- CeCuPbSe₄ (P2₁/m): r2SCAN meta-GGA DOS at E_F with SOC 0.50 per eV per atom
- As₂HfP₂Ti₃ (P3m1): r2SCAN meta-GGA (ρλ)_max (worst transport axis) 42.2 ×10⁻¹⁶ Ω m²